DFT results

When Cd1 Cu2 O2 S2 Sr2 (space group I4/mmm) is calculated with HISS, the calculated band gap is 1.98 eV.
When ordered SrMg0.5Zn0.5 (space group P4/mmm) (+3.38% shear, axes [100] and [001]) is calculated with SCAN, the calculated band gap is 0.00 eV.
When a film, in (0001) orientation, of Fe (thickness ≈ 8 Å, In substituted for the outermost Fe) is calculated with HSE06, the calculated band gap is 0.00 eV.
When CsNdTe4 (space group P4/nbm) is calculated with HSE06 (remark: 4f levels left out), the calculated band gap is 0.80 eV.